| Compound | Space group | Theory | Result |
|---|---|---|---|
| rock-salt HfN | Fm-3m, No. 225 | PBEsol | cell volume V (Z = 4) 91.22 Å³ |
| Pb5S2I6 | C2/m | r2SCAN | cell volume V 974.0 Å³; number of atoms in the cell 26 |
| trigonal Sn3TeS2 | P-3m1, No. 164 | vdW-DF3-opt2 | cell volume V (6 atoms) 160.8 Å³ |
| InP | - | PET-OMat-S (machine-learned potential) | cell volume V (Z = 4) 211.6 Å³ |
| tetragonal TaBO4 | I41/amd, No. 141 | HSE06 | cell volume V 211.2 Å³; number of atoms in the cell 24 |
| tetragonal Cd2GeTe4 | I-42m, No. 121 | r2SCAN+rVV10 | cell volume V 481.5 Å³; number of atoms in the cell 14 |
| trigonal PbSiP2 | P3m1, No. 156 | r2SCAN+rVV10 | cell volume V (4 atoms) 104.0 Å³ |
| tetragonal Mn3Se2 | P4mm, No. 99 | PET-OMat-S (machine-learned potential) | cell volume V (Z = 1) 83.17 Å³ |